Computed values

Within r2SCAN+rVV10, the B2 HoMg (100)/tetragonal NbAs (001) interface is found to have a smallest cross-interface atomic separation of 3.00 Å.
P6/mmm SrPd5(11-21) on C2/c NdNbO4(110) was studied in r2SCAN+rVV10, where its smallest cross-interface atomic separation equals 2.27 Å and its interfacial dipole energy equals 1.58 eV.
Within r2SCAN+rVV10, the orthorhombic LaRh (010)/β-BaCu₄S₃ (010) interface is found to have a smallest cross-interface atomic separation of 2.67 Å and an interfacial dipole energy of 0.48 eV.
the monoclinic TiO (201̄)/orthorhombic CaB₂O₄ (101) interface was studied in r2SCAN+rVV10, where its smallest cross-interface atomic separation equals 2.06 Å and its interfacial dipole energy equals 0.43 eV.
Within r2SCAN+rVV10, the tetragonal Nb₃Si₂ (110)/cubic Ca₃BiN (110) interface is found to have a smallest cross-interface atomic separation of 1.90 Å and an interfacial dipole energy of 2.78 eV.
Within r2SCAN+rVV10, the tetragonal V₈N (210)/tetragonal MgF₂ (110) interface is found to have a smallest cross-interface atomic separation of 2.07 Å and an interfacial dipole energy of 0.13 eV.
Within r2SCAN+rVV10, I4/mcm W5Si3(101) on Pna21 CdP2(010), fit 2 is found to have a smallest cross-interface atomic separation of 2.35 Å and an interfacial dipole energy of 0.872 eV.
Within r2SCAN+rVV10, the tetragonal MoO₂ (101)/M'-GdTaO₄ (001) interface is found to have a smallest cross-interface atomic separation of 2.10 Å and an interfacial dipole energy of -0.26 eV.
I4mm Pb2ZrTiO6(100) [perovskite (110)] on P21/c SrBiO3(010) was studied in r2SCAN+rVV10, where its smallest cross-interface atomic separation equals 2.01 Å.
Within r2SCAN+rVV10, the cubic VH₂ (111)/tetragonal CdAs₂ (100) interface is found to have a smallest cross-interface atomic separation of 2.10 Å and an interfacial dipole energy of -0.11 eV.
Within r2SCAN+rVV10, the fluorite CaF₂ (110)/orthorhombic SrBi₂Ta₂O₉ (100) interface is found to have a smallest cross-interface atomic separation of 2.25 Å.
Within r2SCAN+rVV10, Fd-3m C(100) on Fm-3m NiO(100) is found to have a smallest cross-interface atomic separation of 1.43 Å.
P41212 SiO2(101) on P63mc GaN(11-20), fit 2 was studied in r2SCAN+rVV10, where its smallest cross-interface atomic separation equals 1.75 Å.
the β′-TaRu (111)/rock-salt KF (100) interface was studied in r2SCAN+rVV10, where its smallest cross-interface atomic separation equals 2.14 Å and its interfacial dipole energy equals 3.75 eV.
Within r2SCAN+rVV10, Cmcm TaB(001) on Cmce BaB2Se6(001) is found to have a smallest cross-interface atomic separation of 2.01 Å and an interfacial dipole energy of -0.69 eV.
P42/nmc HgI2(001) on Fd-3m Si(100) was studied in r2SCAN+rVV10, where its smallest cross-interface atomic separation equals 2.44 Å and its interfacial dipole energy equals 0.176 eV.
F-43m ZnSe(100) on Fd-3m C(100) was studied in r2SCAN+rVV10, where its smallest cross-interface atomic separation equals 1.91 Å.
Fddd TiSi2(010) on F-43m AlSb(110) was studied in r2SCAN+rVV10, where its smallest cross-interface atomic separation equals 2.44 Å and its interfacial dipole energy equals 0.11 eV.
Within r2SCAN+rVV10, Cmcm YGe(010) on Pm-3m KZnF3(110) is found to have a smallest cross-interface atomic separation of 2.15 Å and an interfacial dipole energy of -1.86 eV.
Within r2SCAN+rVV10, the cubic LaSn₃ (111)/rhombohedral Bi₂GeTe₄ (0001) interface is found to have a smallest cross-interface atomic separation of 3.31 Å.
the marcasite-type CuSe₂ (010)/CsCl-type PrHg (100) interface was studied in r2SCAN+rVV10, where its smallest cross-interface atomic separation equals 2.56 Å.
the CsCl-type TbZn (111)/palmierite-type Ba₃V₂O₈ (0001) interface was studied in r2SCAN+rVV10, where its smallest cross-interface atomic separation equals 2.23 Å and its interfacial dipole energy equals 1.97 eV.
Within r2SCAN+rVV10, the δ-ZnCl₂ (110)/monoclinic B₄C (010) interface is found to have a smallest cross-interface atomic separation of 1.85 Å.
the tetragonal Mn₂Au (110)/rhombohedral AlF₃ (0001) interface was studied in r2SCAN+rVV10, where its smallest cross-interface atomic separation equals 2.00 Å and its interfacial dipole energy equals -2.32 eV.